Computed values

Ti3AlN(100) (Pm-3m)/BaZnOS(010) (Cmcm) interface; r2SCAN+rVV10 with HSE06 band edges (remark: this method failed a lab check: a barrier's change between two metals on one substrate); Φ_Bn: 0.50 eV; Φ_Bp: 2.88 eV